Computed values

| formula | space group | method | result |
|---|---|---|---|
| rhombohedral TlAsO3 | R-3 | r2SCAN+rVV10 | effective mass of holes in the a–b plane 0.90 m₀; c-axis hole effective mass 0.28 m₀ |
| rhombohedral TiVS3 | R-3 | DFT-r2SCAN | effective mass of holes in the a–b plane 0.80 m₀; c-axis hole effective mass 1.4 m₀ |
| orthorhombic CsGdMnTe3 | Cmcm | r2SCAN+rVV10 | hole eff. mass (a direction) 0.48 m₀; b-axis hole effective mass 2.4 m₀; c-axis hole effective mass 3.2 m₀ |
| KPrP4O12 | P21 | DFT-r2SCAN | b-axis hole effective mass 3.4 m₀; hole effective mass mh* at 4° to the [10−1] axis 6.7 m₀; hole effective mass mh* at 10° to the [101] axis 26 m₀ |
| triclinic C2H16N4O18P2U2 | P-1 | r2SCAN+rVV10 | hole effective mass at 6° from the a axis 5.6 m₀; effective mass of holes at 12° to the ac-plane normal 19 m₀ |
| triclinic Rb2ZnSnCl6 | P1 | r2SCAN+rVV10 | hole mass 10° off the ab-plane normal 0.72 m₀; hole effective mass mh* at 16° to the [1−10] axis 3.0 m₀; hole effective mass mh* at 15° to the [110] axis 6.5 m₀ |
| triclinic C7H13Cl2N3OPt | P-1 | r2SCAN+rVV10 | hole effective mass mh* at 9° to the [101] axis 4.9 m₀; mh* (25° from a*) 21 m₀ |
| triclinic C14H18N2O4S | P-1 | r2SCAN+rVV10 | mh* (13° from a*) 8.8 m₀; hole effective mass at 13° from the b axis 14 m₀; hole mass 7° off the ab-plane normal 49 m₀ |
| rhombohedral Li2MnGeBr6 | R3 | r2SCAN+U+rVV10 | effective mass of holes in the a–b plane 1.7 m₀; c-axis hole effective mass 3.1 m₀ |
| triclinic NaAg5Cl12 | P-1 | r2SCAN+rVV10 | hole effective mass mh* at 15° to the [111] axis 10 m₀; hole effective mass mh* at 12° to the [11−1] axis 19 m₀ |
| monoclinic Ba3Fe10SnO20 | C2/m | r2SCAN+U | hole mass 29° off the ab-plane normal 5.5 m₀; hole effective mass mh* at 14° to the [10−1] axis 11 m₀; b-axis hole effective mass 38 m₀ |
| monoclinic RbCoRhCl6 | C2 | r2SCAN+U+rVV10 | hole effective mass at 6° from the a axis 4.5 m₀; b-axis hole effective mass 6.5 m₀; hole mass 6° off the ab-plane normal 12 m₀ |
| monoclinic Cs3La2YSe6 | C2/m | r2SCAN+rVV10 | hole eff. mass (a direction) 0.76 m₀; b-axis hole effective mass 0.78 m₀; hole effective mass mh* normal to the (001) plane 3.8 m₀ |
| rhombohedral ZrSnCl6 | R-3 | r2SCAN+rVV10 | effective mass of holes in the a–b plane 2.1 m₀; c-axis hole effective mass 2.5 m₀ |
| triclinic Cs2Zn5(HPO4)6·4H2O | P-1 | r2SCAN+rVV10 | hole mass 23° off the ab-plane normal 20 m₀; hole effective mass at 22° from the a axis 24 m₀; effective mass of holes at 22° to the ac-plane normal 42 m₀ |
| rhombohedral ordered Sr0.5Ca0.5O | R-3m | DFT-r2SCAN | effective mass of holes in the a–b plane 1.4 m₀; c-axis hole effective mass 1.6 m₀ |